Calculated properties

ZnSnB2O6 (R-3) / r2SCAN meta-GGA / average electron effective mass: 0.54 m_e
Nb4Ga2AlScO16 (P1) / GGA-PBEsol / average electron effective mass: 1.85 m_e
Ba4CN4 (Pnma) / r2SCAN meta-GGA / average electron effective mass: 0.92 m_e
C6H6N2O4S (Cc), at 3 GPa / r2SCAN+D3(BJ) (remark: doubtful) / average electron effective mass: 4.67 m_e
TlK2Br3 (Immm) / r2SCAN+rVV10 / average electron effective mass: 0.55 m_e
V4CrFeO12 (C2) / r2SCAN+U / average electron effective mass: 3.70 m_e
RbLaS2 (R-3m) / r2SCAN+rVV10 / average electron effective mass: 0.67 m_e
Ca4P2Se (Fd-3m) / r2SCAN+rVV10 / average electron effective mass: 0.51 m_e
In2Al3CuSe8 (P-4) / GGA-PBEsol / average electron effective mass: 0.14 m_e
RhCoRbSe3 (P21/m) / r2SCAN meta-GGA / average electron effective mass: 3.20 m_e
CsCoPdF6 (Imma) / r2SCAN+U / average electron effective mass: 8.10 m_e
Cd2MgK3Cl9 (P-3m1) / r2SCAN+rVV10 / average electron effective mass: 0.33 m_e
ErKTe2 (R-3m) / r2SCAN+rVV10 / average electron effective mass: 0.47 m_e
CoCu3K2F12 (P-1) / r2SCAN+U / average electron effective mass: 2.80 m_e
RbAgS (P4/nmm) / r2SCAN meta-GGA / average electron effective mass: 0.23 m_e
ordered SrS0.25Se0.75 (Cmmm) / HSE06 hybrid DFT (remark: doubtful) / average electron effective mass: 0.39 m_e